First-principles data

Compound  Symmetry  System  Method  Remark  Result
A15 Ti3Ir  -  +1.2% equibiaxial strain in (001)  r2SCAN  -  density of states N(E) averaged over approximately EF ± 0.2 eV 1.209 states/eV per atom; strain energy Es -0.081 meV atom⁻¹; average in-plane normal stress (+ tensile, − compressive) 0.497 GPa
cubic intermetallic TbMgCo4  F-43m, no. 216  -  r2SCAN  -  Tb 5d contribution to N(EF) in states per eV per Tb atom 0.44; Co 3d contribution to N(EF) in states per eV per Co atom 1.33
monoclinic Pb2SnZnSe4 (lead tin zinc selenide)  Pm, no. 6  -  r2SCAN  -  ρ_calc 6.036 g/cm3; mean nearest-neighbour distance 2.628 Å; lattice parameter a 7.206 Å; lattice parameter b 3.998 Å; lattice constant c 9.106 Å; conventional unit cell angle β 106.5 degrees
tetragonal intermetallic Fe3RuPt12  P4/mmm, no. 123  -  r2SCAN  -  largest spin magnetic moment in an atom-centered sphere 3.60 μ_B
tetragonal intermetallic ScHfFeCu  P4mm, no. 99  -  r2SCAN  -  3d orbital population per Cu atom (occupied states) 9.7; centroid of the occupied Cu 3d PDOS (EF = 0) -3.46 eV
MgI2 on GeS  -  -  r2SCAN+rVV10 with HSE06 band edges  this method failed a lab check: barrier for holes  barrier height for holes going from GeS to MgI2 1.31 eV
rhombohedral intermetallic LaIr3  R-3m, no. 166  (0001) surface plane, La termination above 3 Ir  r2SCAN  -  vacuum work function 1.78 eV
cubic Cu3AsS4  P-43m, no. 215  at T = 300 K  r2SCAN  -  phonon frequency below which 50% of the heat is carried for a grain size of 100 nm 59 1/cm; phonon frequency below which 90% of the heat is carried for a grain size of 100 nm 126 1/cm
tetragonal CaScP (calcium scandium phosphide)  I4/mmm, no. 139  -  r2SCAN  -  volume-specific absorption cross-section σ_abs/V of a small sphere in H₂O (400–700 nm) 8.7 μm²/μm³; volume-specific absorption cross-section σ_abs/V of a small sphere in H₂O (700–1350 nm) 11 μm²/μm³
orthorhombic zirconium triselenide  Cmcm, no. 63  -  r2SCAN + SOC  The undoped crystal's own electrons and holes change the coefficient by 10 μV/K or more up to 10¹⁹ per cm³ at 600 K and up to 10²⁰ at 900 K, and the second set's often at heavier doping and lower temperature too. Those values, of which some even have their sign reversed, hang on the gap, and on giving electrons and holes the same relaxation time. r2SCAN usually makes a gap too narrow  undoped electrical conductivity over relaxation time along the c axis at 300 K 0.00017 ×10¹⁸ per Ω m s; undoped electrical conductivity over relaxation time along the c axis at 600 K 0.070 ×10¹⁸ per Ω m s; undoped electrical conductivity over relaxation time along the c axis at 900 K 0.63 ×10¹⁸ per Ω m s
6H-perovskite Ba3ZnSb2O9  -  -  GW (G0W0@r2SCAN)  -  calculated Eg (direct) 4.67 eV; spectral weight of the quasiparticle peak at the VBM 0.77; Z(CBM) 0.83; calculated band gap including spin-orbit coupling 4.67 eV; calculated spin-orbit-corrected direct band-gap energy 4.67 eV
tetragonal intermetallic ScZrPdIn  P4mm, no. 99  -  r2SCAN  -  Sc 3d contribution to N(EF) in states per eV per Sc atom 0.65; Zr 4d contribution to N(EF) in states per eV per Zr atom 1.39; Pd 4d contribution to N(EF) in states per eV per Pd atom 0.25; In 5s contribution to N(EF) in states per eV per In atom 0.026; In 5p contribution to N(EF) in states per eV per In atom 0.21
orthorhombic intermetallic SrNiAl4  Cmcm, no. 63  -  r2SCAN  -  ⟨q_Bader⟩(Sr) 1.20 e; ⟨q_Bader⟩(Ni) -3.31 e; ⟨q_Bader⟩(Al) 0.53 e
rhombohedral GeAs2Te4  R-3m, no. 166  -  r2SCAN+D4  -  V/N 27.6 Å³ per atom
orthorhombic HgZnTe2 (mercury zinc telluride)  Pmn21, no. 31  -  r2SCAN+rVV10  -  electron density-of-states effective mass 0.058 mₑ; Nc at 300 K 3.5e+17 cm⁻³; energy separation to the next conduction band 0.52 eV; mh 0.34 mₑ; DOS effective mass m*_DOS (holes) 0.56 mₑ; Nv at 300 K 1.1e+19 cm⁻³
tetragonal Ag3NpF8 (silver neptunium fluoride)  I4/mmm, no. 139  -  r2SCAN  -  modulus of the Ag atomic spin moment with SO coupling 0.12 μ_B; modulus of the Np atomic spin moment with SO coupling 2.14 μ_B; net spin moment μS from a spin-orbit calculation 1.92 μB per formula unit